DFT results

| Compound | Symmetry | Method | Result |
|---|---|---|---|
| Ga2 Sn3 Sr1 | Pnma, no. 62 | r2SCAN meta-GGA | volume of the conventional unit cell 689.5 Å³; number of formula units Z 4 |
| Cl6 H1 Np1 | P-1, no. 2 | r2SCAN+rVV10 | volume of the conventional unit cell (Z = 1) 208.6 Å³; volume per atom 26.08 Å³ |
| ilmenite-type zinc metagermanate | R-3, no. 148 | r2SCAN+rVV10 | volume of the conventional unit cell (hexagonal axes, Z = 6) 293.4 Å³ |
| O1 S1 Sb1 | I4/mmm, no. 139 | r2SCAN meta-GGA | volume of the conventional unit cell 208.3 Å³; number of formula units Z 4 |
| Ag1 Ti1 | P4/mmm, no. 123 | r2SCAN meta-GGA | volume of the conventional unit cell (Z = 1) 33.58 Å³ |
| Mn2Al3Si3O11(OH)3 | P21/m | DFT-LDA | volume of the conventional unit cell (50 atoms) 436.0 Å³ |
| TiWS3Se | P3m1 | GFN1-xTB (tight binding) | volume of the conventional unit cell 103.6 Å³; number of atoms in the cell 6 |
| B1 Mg1 Ni2 Rh1 | P4/mmm, no. 123 | r2SCAN meta-GGA | volume of the conventional unit cell 59.55 Å³; number of atoms in the cell 5 |
| Hf1 O5 W1 | Pmn21, no. 31 | PET-OMat-S (machine-learned potential) | volume of the conventional unit cell 204.3 Å³; number of atoms in the cell 14; volume per atom 14.59 Å³ |
| F4 Hg1 Rb2 | I4/mmm, no. 139 | SevenNet-0+D3(BJ) (machine-learned potential) | volume of the conventional unit cell (14 atoms) 295.9 Å³ |
| GdScTa2B6 | Amm2 | r2SCAN meta-GGA | volume of the conventional unit cell (20 atoms) 224.8 Å³ |
| MnPb | P213 | r2SCAN meta-GGA | volume of the conventional unit cell (Z = 4) 179.0 Å³ |
| Cu2 Ir1 Ni2 | R-3m, no. 166 | revPBE | volume of the conventional unit cell (hexagonal axes, 15 atoms) 186.9 Å³ |
| Ba1 O6 Sr3 V1 | R-3c, no. 167 | PBE+U | volume of the conventional unit cell (hexagonal axes, Z = 6) 1037 Å³; volume per atom 15.71 Å³ |
| SrCo2O4 | P21/m | r2SCAN+U | volume of the conventional unit cell 160.7 Å³; number of formula units Z 2; volume per atom 11.48 Å³ |
| WRhPt | I4mm | PET-OMat-S (machine-learned potential) | volume of the conventional unit cell (6 atoms) 91.17 Å³ |
| ordered Si0.375Ge0.625 | P-43m, no. 215 | Tersoff (force field) | volume of the conventional unit cell 172.8 Å³; number of atoms in the cell 8 |
| Cu2 Ga2 Th1 | P4/nmm, no. 129 | r2SCAN meta-GGA | volume of the conventional unit cell 176.3 Å³; number of atoms in the cell 10; volume per atom 17.63 Å³ |
| Co1 Pd3 | P4/mmm, no. 123 | MEAM (force field) | volume of the conventional unit cell 55.19 Å³; number of formula units Z 1; volume per atom 13.80 Å³ |
| C3HS5Cl | P1 | r2SCAN+D4 | volume of the conventional unit cell (10 atoms) 184.5 Å³ |
| Hf1 N2 Sc1 | R-3m, no. 166 | r2SCAN meta-GGA | volume of the conventional unit cell (hexagonal axes) 137.6 Å³; number of formula units Z 3; volume per atom 11.47 Å³ |
| Bi2 Cs4 K1 Rb1 | P-6, no. 174 | r2SCAN meta-GGA | volume of the conventional unit cell (24 atoms) 1318 Å³ |
| Al9 Co2 | P21/c, no. 14 | r2SCAN meta-GGA | volume of the conventional unit cell (22 atoms) 323.2 Å³; volume per atom 14.69 Å³ |
| Hf2 O8 Ti1 Zr1 | Pm, no. 6 | DFT (PBEsol) | volume of the conventional unit cell 133.1 Å³; number of formula units Z 1; volume per atom 11.09 Å³ |